| Formula | Symmetry | Method | Result |
|---|---|---|---|
| CO₂ | #122 | LDA | unit-cell volume (Z = 4) 88.43 Å³; volume per atom 7.369 Å³ |
| BaPd2Au | R-3m | PBEsol | unit-cell volume (hexagonal axes) 287.4 Å³; number of atoms in the cell 12 |
| Pr₂Co₁₄Al₃ | #166 | r²SCAN | unit-cell volume (hexagonal axes) 771.2 Å³; number of atoms in the cell 57 |
| Ag₄CuPd₅ | #38 | PBEsol | unit-cell volume 300.6 Å³; number of atoms in the cell 20 |
| CdBr2 | P63mc | rVV10 | unit-cell volume (Z = 2) 176.7 Å³ |
| Mg₃Lu | #221 | LDA | unit-cell volume 91.97 Å³; number of formula units Z 1; volume per atom 22.99 Å³ |
| Ba₂TlTaO₆ | #225 | r²SCAN | unit-cell volume 599.3 Å³; number of formula units Z 4; volume per atom 14.98 Å³ |
| Nb₅MnRh₄ | #123 | PBEsol | unit-cell volume (Z = 1) 151.0 Å³; volume per atom 15.10 Å³ |
| Li₂Co₃O₆ | #9 | r²SCAN+U | unit-cell volume 389.4 Å³; number of formula units Z 4 |
| Rb₂AuAl₅Sb₆ | #115 | r²SCAN | unit-cell volume (14 atoms) 448.7 Å³ |
| RbCrS2 | C2/c | r²SCAN | unit-cell volume 447.1 Å³; number of formula units Z 4 |
| Pd₄As | #114 | r²SCAN | unit-cell volume (Z = 2) 154.9 Å³; volume per atom 15.49 Å³ |